Calculated properties

- Cs₂TlAsI₆ (R3̄): r²SCAN+rVV10 magnetic moment 0.00 μB/formula unit
- NpFe2Si2 (I4/mmm): DFT-r2SCAN (remark: doubtful: it relaxed to a cell whose proportions differ from the given one's by over 8%; other calculations of this phase find no net moment) magnetic moment 8.97 μB/formula unit
- VAu (P4/nmm): DFT-HSE06 (remark: other calculations of this phase find no net moment) magnetic moment 1.18 μB/formula unit
- KY₂ThSb₂Te₂ (R3̄m): r²SCAN+rVV10 magnetic moment 0.00 μB/formula unit
- Ti6ZnGa (Pm-3): DFT-r2SCAN (remark: the magnetic order is undecided) magnetic moment 0.00 μB/formula unit
- Ge₂ICl₃ (Pm): DFT-r2SCAN magnetic moment 0.00 μB/formula unit
- Y₄Ga₃ (R3̄): DFT-r2SCAN magnetic moment 0.00 μB/formula unit
- CoRh6Pt (C2/m): DFT-r2SCAN magnetic moment 0.00 μB/formula unit
- LaPaO4 (Fd-3m): DFT-r2SCAN magnetic moment 0.00 μB/formula unit
- FeTi6GeO16 (Pmmn): r²SCAN+U magnetic moment 0.00 μB/formula unit
- Mg4VO5 (I4/m): PBEsol+SOC (remark: not the ground state) magnetic moment 3.0 μB/formula unit
- Ta₃Cr₈Al (P3m1): DFT-r2SCAN magnetic moment 0.00 μB/formula unit
- Te₇O₁₂F₄ (C2/c): r²SCAN+rVV10 magnetic moment 0.00 μB/formula unit
- Te₃Se (C2/m): DFT-HSE06 magnetic moment 0.00 μB/formula unit
- NaHF(BF₄) (C2): DFT-r2SCAN magnetic moment 0.00 μB/formula unit
- Heusler Ru2MnGa (Fm-3m): vdW-DF-cx (remark: in its own antiferromagnetic order) magnetic moment 0.00 μB/formula unit